| Compound | Space group | Method | Bulk modulus K [GPa] |
|---|---|---|---|
| Sc2ZrGa9 | #123 | DFT-r2SCAN | 90 |
| Cd5S3Te2 | #44 | PET-OMat-S (machine-learned potential) | 44 |
| Y3Mg4Pd4 | #71 | DFT-r2SCAN | 75 |
| Ba2SiSe5 | #8 | DFT-r2SCAN | 29 |
| TiMoC2 | #14 | DFT-r2SCAN | 292 |
| CuAgCdSiSe2Te2 | #39 | PET-OMat-S+D3(BJ) (machine-learned potential) | 54 |
| La3Sb5O12 | #217 | DFT-r2SCAN | 58 |
| K7Ta(SO4)6 | #148 | DFT-r2SCAN | 27 |
| Pb2GeSn | R-3m | DFT-PBEsol | 37 |
| BaSr2Cd | #139 | PET-OMat-S (machine-learned potential) | 13 |
| anti-Ruddlesden-Popper Sr4P2O | #139 | r2SCAN+rVV10 | 56 |
| MgZrPd2 | #119 | MACE-MPA-0 (machine-learned potential) | 90 |
| BaSnTe | P-6m2 | DFT-PBEsol | 35 |
| CaFe2Ga9 | P6/mmm | DFT-r2SCAN | 82 |
| MoPd8 | #139 | DFT-PBEsol | 218 |
| Ba2Fe6O11 | Pnnm | r2SCAN+U | 99 |
| La5Bi2O12 | C2/m | DFT-r2SCAN | 121 |
| ZnSnBiSb | #160 | r2SCAN+rVV10 | 44 |
| Ag2MgSnSe4 | #111 | DFT-r2SCAN | 49 |
| Bi2OS2 | #129 | HSE06+D3(BJ) | 78 |
| CsMgAuS2 | #67 | r2SCAN+rVV10 | 28 |
| HfZrC | #12 | DFT-r2SCAN | 131 |
| ReRh2 | #71 | HISS | 369 |
| Pd9CuAu2 | #123 | DFT-r2SCAN | 175 |